revTPSS predicts that Mo₄Ir₃Rh (space group I4/mmm, tetragonal) (remark: doubtful: it includes the strain energy of another functional's geometry) has an E_form of -0.3 eV per atom. r²SCAN+rVV10 gives C₁₃H₁₅Cl₄NO₄ (space group P2₁, monoclinic) a per-atom electron population of the occupied C(2p) states of 2.6, an occupied C 2p band centre relative to the VBM of -4.80 eV, a per-atom electron population of the occupied H(1s) states of 0.7, an occupied H 1s band centre relative to the VBM of -5.23 eV, a per-atom electron population of the occupied O(2p) states of 4.5 and an occupied O 2p band centre relative to the VBM of -3.14 eV.